Simulation summary

| crystal | space group | theory | remark | result |
|---|---|---|---|---|
| EuSO4 | I41/a | r²SCAN+rVV10 | - | net magnetic moment 7.00 μB/formula unit |
| Fe3VO6 | Pna21 | hybrid DFT (HSE06) | - | magnetic moment per formula unit 3.0 μB |
| Co6NiTi | Fm-3m, No. 225 | OFR2 | doubtful | magnetic moment 8.5 μB per formula unit |
| Al2Se2Te2Zn | C2, No. 5 | r²SCAN+rVV10 | - | magnetic moment 0.00 μB/formula unit |
| Rb7Th2PSe10 | Cm | r²SCAN+rVV10 | - | magnetic moment 0.00 μB/formula unit |
| Cs4PaSe4 | I-42m, No. 121 | r²SCAN+rVV10 | - | total magnetic moment 1.00 μB per formula unit |
| Ga4HfRu5 | P4/mmm, No. 123 | DFT (r2SCAN) | - | magnetic moment per formula unit 0.79 μB |
| AgCs2Rb | P21/m, No. 11 | DFT (r2SCAN) | - | total spin moment per formula unit 0.00 μB |
| Ni3O6Pt | R3, No. 146 | PBEsol+SOC | - | total magnetization 0.01 μB per formula unit |
| Ni2PPd | Cmcm, No. 63 | DFT (r2SCAN) | - | magnetic moment per formula unit 0.00 μB |
| Co3Hf2V | R-3m, No. 166 | DFT (r2SCAN) | - | net magnetic moment per f.u. 0.00 μ_B |
| Al2BeN4Si | I-4, No. 82 | r²SCAN+rVV10 | - | total spin moment 0.00 μB/formula unit |
| HgMnTe2 | P-4m2, No. 115 | HSE03 | - | net magnetic moment per f.u. 0.00 μ_B |
| CuDySe3Tl2 | R3m, No. 160 | DFT (r2SCAN) | 4f moments left out | net moment 0.00 μB/formula unit |
| disulphur dinitride (S2N2) | P21/c, No. 14 | HSE06+D3 | - | total magnetization 0.00 μB per formula unit |
| O6SnSr2Ti | P21/c, No. 14 | DFT (r2SCAN) | - | magnetic moment per formula unit 0.00 μB |
| A15 Mo3Re | - | DFT (PBE) | - | magnetic moment 0.00 μB/formula unit |
| Al4Be2CsRh8Te2 | P4/mmm, No. 123 | DFT (r2SCAN) | - | net magnetic moment per f.u. 0.00 μ_B |
| iron ditelluride (FeTe2) | P-3m1, No. 164 | rev-vdW-DF2 | not the ground state | magnetic moment per formula unit 1.02 μB |
| AsO3Tl3 | R3m, No. 160 | r²SCAN+rVV10 | - | total magnetic moment 0.00 μB/formula unit |
| Sc2Ni3Ge5 | Ibam | DFT (r2SCAN) | - | total spin moment 0.00 μB per formula unit |
| AsMoO5 | P4/n, No. 85 | r²SCAN+U+rVV10 | - | net moment per formula unit 0.00 μB |
| F6GaMn | R-3, No. 148 | SCAN+rVV10 | another spin order may be lower | total spin moment 4.0 μB/formula unit |
| GaN2Sc | P3m1, No. 156 | DFT (r2SCAN) | - | magnetic moment 0.00 μB per formula unit |